At the HSE06 hybrid DFT level, substitutional zinc on the aluminum site (Zn_{Al}) in Zr2AlSi2 (P-1, #2) (substitution level 1/6) shows a density of electronic states g(E) within roughly 0.4 eV on either side of the Fermi level of 0.348 states/eV per atom.

At the r2SCAN meta-GGA level, La2Al2Ge (Cmcm, #63) shows a modulus of elasticity in shear of 45.6 GPa, an elastic modulus (E) of 112 GPa, a Poisson ratio (ν) of 0.22, a density ρ of 5.19 g/cm3, a bulk modulus of 66.7 GPa and an A_U of 0.27.

According to r2SCAN meta-GGA, LaPdCu4 (P-6m2, #187) has a real permittivity ε′ at 633 nm of -4.2 and an imaginary dielectric function ε_2(633 nm) of 12.

At the r²SCAN+rVV10 level, La6Sb5S (C2/m, #12) shows a g(E_F) of 0.23 per eV per atom.

According to r²SCAN+rVV10, SbClF8 (P-1) has a conduction-band effective mass at 15° from [11−1] of 2.1 m0, a conduction-band effective mass at 4° from [1−10] of 3.0 m0 and a conduction-band effective mass at 11° from [111] of 5.1 m0.

According to r2SCAN meta-GGA, Cu3Sn(PO4)4 (010) (Pm, #6) (terminated by 2 O, with CuSnP2O4 beneath, from the bulk band edges) has a surface ionization energy of 7.90 eV.

At the r²SCAN + spin-orbit coupling level, Ge2TeSe (R3m) (remark: The undoped crystal's own electrons and holes change the coefficient by 10 μV/K or more up to 10¹⁸ per cm³ at 300 K, up to 10¹⁹ at 600 K and up to 10²⁰ at 900 K, and the second set's often at heavier doping and lower temperature too. Those values, of which some even have their sign reversed, hang on the gap, and on giving electrons and holes the same relaxation time. r2SCAN usually makes a gap too narrow. HSE06 gives these bands a gap of 0.30 eV) shows an intrinsic a-axis thermopower at 300 K of -33 μV K⁻¹, an intrinsic a-axis thermopower at 600 K of -52 μV K⁻¹, an intrinsic a-axis thermopower at 900 K of -61 μV K⁻¹, a S_c (undoped, 300 K) of -243 μV K⁻¹, a S_c (undoped, 600 K) of -185 μV K⁻¹ and a S_c (undoped, 900 K) of -162 μV K⁻¹.

According to r2SCAN meta-GGA, Ca2ScNbO6 (C2/m, #12) has a main component V_zz of the EFG tensor at Ca of -2.82 ×10²¹ V/m², an asymmetry parameter of the electric field gradient at Ca of 0.50, a Ca quadrupolar coupling constant C_Q (absolute value) of 2.79 MHz, a highest-frequency Ca NQR line of 0.582 MHz, a main component V_zz of the EFG tensor at Sc of -1.30 ×10²¹ V/m² and an asymmetry parameter of the electric field gradient at Sc of 0.50.

According to r2SCAN meta-GGA, YAg2Al (Fm-3m) has a bare conduction-electron plasma energy E_p of 4.92 eV, a lowest plasmon excitation energy of 12.54 eV, a solar absorptance of an opaque sample of 44 %, a VLT (10 nm film) of 23 % and an average interband contribution to Im(ε) in the 800–2500 nm range of 21.

According to r2SCAN meta-GGA, the 237Np Mössbauer spectrum of NpAgSb2 (P4/nmm) has an isomer shift at Np nuclei (NpAl2 standard) of 26 mm/s.

According to r2SCAN meta-GGA, RuIrTe4 (P2/m, #10) has a C_abs/V of a small sphere in water (400–700 nm) of 7.4 μm²/μm³ and a C_abs/V of a small sphere in water (700–1350 nm) of 3.1 μm²/μm³.

At the r2SCAN meta-GGA level, MgIn3Ga (P-1) shows a per-atom electron population of the occupied Ga(4p) states of 2.3 and an occupied Ga 4p band centre relative to E_F of -3.23 eV.